First-principles data

According to r2SCAN, Nb4InC2Sb (P-6m2, No. 187) has an E_above_hull of 48 meV per atom, an atomisation energy per atom of 6.22 eV atom⁻¹, a Fermi-level density of states of 0.36 per eV per atom, a bare linear specific-heat coefficient γb of 6.80 mJ/(mol K²), a volumetric mass density of 8.26 g/cm^3 and a formation enthalpy with spin-orbit coupling of -0.488 eV atom⁻¹.

According to r2SCAN, Hf5MoSi4 (P4/m, No. 83) has an E_above_hull of 7 meV per atom, an atomisation energy per atom of 6.43 eV atom⁻¹, a Fermi-level density of states of 0.37 per eV per atom, a bare linear specific-heat coefficient γb of 8.8 mJ/(mol K²), a volumetric mass density of 10.6 g/cm^3 and a formation enthalpy with spin-orbit coupling of -0.824 eV atom⁻¹.

At the r2SCAN level, Mg3Ni2Ge3 (Cmcm) shows an E_above_hull of 26 meV per atom, an atomisation energy per atom of 3.57 eV atom⁻¹, a Fermi-level density of states of 0.34 per eV per atom, a bare linear specific-heat coefficient γb of 6.32 mJ/(mol K²) and a volumetric mass density of 5.26 g/cm^3.

At the r2SCAN level, HfCuAu2 (Pmmn, No. 59) shows an E_above_hull of 42 meV per atom, an atomisation energy per atom of 4.69 eV atom⁻¹, a Fermi-level density of states of 0.40 per eV per atom, a bare linear specific-heat coefficient γb of 3.72 mJ/(mol K²), a volumetric mass density of 15.76 g/cm^3 and a formation enthalpy with spin-orbit coupling of -0.440 eV atom⁻¹.

At the r2SCAN level, LaPt3Si (P4mm) shows an E_above_hull of 0.0 meV per atom, an atomisation energy per atom of 6.30 eV atom⁻¹, a Fermi-level density of states of 0.62 per eV per atom, a bare linear specific-heat coefficient γb of 7.35 mJ/(mol K²), a volumetric mass density of 13.33 g/cm^3 and a formation enthalpy with spin-orbit coupling of -1.141 eV atom⁻¹. When LaPt3Si (P4mm) is measured, the Sommerfeld coefficient is 9 mJ/(mol K²) (specific heat).

According to r2SCAN, HfCuZn2 (Cmcm) has an E_above_hull of 51 meV per atom, an atomisation energy per atom of 3.50 eV atom⁻¹, a Fermi-level density of states of 0.56 per eV per atom, a bare linear specific-heat coefficient γb of 5.24 mJ/(mol K²), a volumetric mass density of 10.11 g/cm^3 and a formation enthalpy with spin-orbit coupling of -0.195 eV atom⁻¹.

According to r2SCAN, ScFeCo2Sb2 (Pmn21, No. 31) has an E_above_hull of 165 meV per atom, an atomisation energy per atom of 4.19 eV atom⁻¹, a Fermi-level density of states of 0.27 per eV per atom, a bare linear specific-heat coefficient γb of 3.90 mJ/(mol K²), a volumetric mass density of 7.41 g/cm^3 and a formation enthalpy with spin-orbit coupling of -0.311 eV atom⁻¹.

At the r2SCAN level, Ca2In7Sn2 (C2/m) shows an E_above_hull of 86 meV per atom, an atomisation energy per atom of 2.74 eV atom⁻¹, a Fermi-level density of states of 0.42 per eV per atom, a bare linear specific-heat coefficient γb of 11.0 mJ/(mol K²), a volumetric mass density of 6.17 g/cm^3 and a formation enthalpy with spin-orbit coupling of -0.240 eV atom⁻¹.